Simulation summary

DFT-r2SCAN gives recoil-free γ-ray resonance absorption by osmium-189 in Lu2OsAg in #225 an Os Mössbauer isomer shift with respect to the ¹⁸⁹Ir source of -1.55 mm/s and a signed quadrupole coupling constant (QCC) of Os of 0.00 mm/s.
PET-OMat-S+D3(BJ) (machine-learned potential) predicts that C10H12N2O8S2 in #2 ((001) biaxial strain, ε = -1%) has a strain energy of 0.127 meV/atom and an average of the two in-plane principal stresses (tension taken as positive) of -0.160 GPa.
DFT-r2SCAN predicts that scandium chloride in #148 has a ΔHf of -2.4 eV atom⁻¹. When it is measured, the formation enthalpy is -925.1 kJ/mol, or -2.397 eV/atom (298 K).
DFT-r2SCAN gives Au6GaSi in P-1 a n(Si 3p) per atom summed over filled states of 2.8 and an occupied Si 3p band centre relative to EF of -4.73 eV.
DFT-PBEsol predicts that ScNaV2O7 in #5 has a ΔHf of -2.7 eV atom⁻¹.
DFT-HSE06 gives tantalum at the titanium position in anatase titanium dioxide in #141 (remark: further charges may be stable) a (+1/0) donor level below the conduction band of 0.00 eV.
DFT-r2SCAN predicts that Cu3Au2Al2 in #12 has an average volume per atom of 14 A^3/atom.
DFT-HSE06 predicts that cadmium at the aluminum position in Hf3AlN in #63 (sublattice concentration 1/6) (remark: doubtful: it includes the strain energy of another functional's geometry) has a substitution energy of 1.2 eV.
DFT-r2SCAN gives Ca4AgGa in #123 an average volume per atom of 31 A^3/atom.
r²SCAN+U+rVV10 gives CoIrCl6 in #1 an on-site magnetic moment m_Co of 2.63 μB and an on-site magnetic moment m_Ir of -0.44 μB.
r²SCAN+rVV10 gives a film of CoSi (100) (P2_13) on ZnSe (110) (F-43m) (remark: this method failed a lab check: work of separation) a work of separation W_sep of 0.97 J m-2.
r²SCAN+rVV10 predicts that amorphous SiKOx (Si:K = 75:25) (remark: a learned potential made the glass; the cells have voids) has an optical relative permittivity ε_opt of 2.11 and a static dielectric constant ε0 of 5.06.